Q: What does PET-OMAD-S (machine-learned potential) give for WSe3 (P-1)?
A: The unit cell volume (16 atoms) is 353.2 Å³.

Task: estimate the r2SCAN+rVV10 result for Ba₄PuCl₁₀ (I4/m, no. 87).
Answer: unit cell volume (Z = 2) 933.9 Å³

Task: estimate the DFT (r2SCAN) result for Cd₃ZnSe₄ (P4̄3m, no. 215).
Answer: conventional cell volume 217.5 Å³ and number of atoms in the cell 8

Q: What does r2SCAN+rVV10 give for NbNi₂Se₃ (P2₁/m, no. 11)?
A: The conventional cell volume is 230.3 Å³ and the number of atoms in the cell is 12.

Q: What does DFT (r2SCAN) give for NbO₂ (niobium(IV) oxide) (P2₁/c, no. 14)?
A: The conventional cell volume (Z = 4) is 140.6 Å³ and the volume per atom is 11.72 Å³.

Q: What does DFT (LDA) give for PtAg (P6₃/mmc, no. 194)?
A: The conventional cell volume (Z = 2) is 61.22 Å³.

Task: estimate the DFT-PBE result for epsilon-iron monosilicide.
Answer: cell volume (8 atoms) 87.95 Å³

Q: What does r2SCAN+rVV10 give for In2TiBr6 (P-3)?
A: The cell volume is 270.9 Å³ and the number of formula units Z is 1.

Q: What does DFT (r2SCAN) give for dhcp aluminium?
A: The conventional cell volume (4 atoms) is 63.64 Å³.

Task: estimate the r2SCAN+U result for RbMnZrF7 (Cmcm).
Answer: unit cell volume 607.2 Å³ and number of formula units Z 4

Task: estimate the DFT (r2SCAN) result for BaAg₇Zn₅ (Imm2, no. 44).
Answer: cell volume V (Z = 2) 472.7 Å³

Task: estimate the DFT (r2SCAN) result for MoGeSi (Cmcm, no. 63).
Answer: conventional cell volume 170.4 Å³, number of formula units Z 4 and volume per atom 14.20 Å³

Task: estimate the DFT (r2SCAN) result for Si₂CGe (I4̄2d, no. 122).
Answer: unit cell volume (Z = 4) 238.3 Å³

Task: estimate the PET-OMat-S (machine-learned potential) result for NiIn₂Te₄ (C2, no. 5).
Answer: cell volume (Z = 2) 462.6 Å³ and volume per atom 33.04 Å³

Q: What does revPBE give for Si₂GeSn (P4̄m2, no. 115)?
A: The unit cell volume is 102.6 Å³ and the number of formula units Z is 1.

Task: estimate the vdW-DF-cx result for Ti₂Br₃Cl₅ (P1, no. 1).
Answer: cell volume 265.2 Å³, number of atoms in the cell 10 and volume per atom 26.52 Å³